Computed values

DFT (LDA) gives MgO [P42/mnm] a volume of the unit cell of 96.19 Å³ and a number of formula units Z of 4. PET-OMat-S (machine-learned potential) predicts that HfTiGe2 [Amm2] has a volume of the unit cell of 140.5 Å³, a number of atoms in the cell of 8 and a volume per atom of 17.56 Å³. DFT-r2SCAN predicts that CeRuGa2 [P21/m] has a conventional cell volume (Z = 2) of 147.6 Å³. DFT-r2SCAN predicts that ScPd9Ag2 [P4/mmm] has a unit cell volume (Z = 1) of 186.4 Å³ and a volume per atom of 15.53 Å³. r²SCAN+rVV10 predicts that Ba5Zn3O [P4/mmm] has a unit cell volume of 281.5 Å³ and a number of atoms in the cell of 9. DFT-r2SCAN gives BaLaTi2O5N [P1] a cell volume V of 252.2 Å³ and a number of atoms in the cell of 20. BEEF-vdW gives CaGdO2 [R-3m] a unit cell volume (hexagonal axes, Z = 3) of 176.5 Å³. DFT (LDA) gives Fe2OSe [I-4m2] (remark: not the ground state; doubtful) a conventional cell volume of 94.47 Å³, a number of atoms in the cell of 8 and a volume per atom of 11.81 Å³. DFT-PBEsol gives RbSrCO3F [P-6m2] a volume of the unit cell of 114.6 Å³ and a number of formula units Z of 1. PET-OMAD-S (machine-learned potential) predicts that AuSn2 [Fm-3m] has a unit cell volume (12 atoms) of 297.8 Å³. LAK predicts that Ni2ZrAl [Fm-3m] has a unit-cell volume of 235.7 Å³ and a number of atoms in the cell of 16. r²SCAN+U gives LuPu2O6 [Immm] a volume of the conventional unit cell (Z = 2) of 225.7 Å³.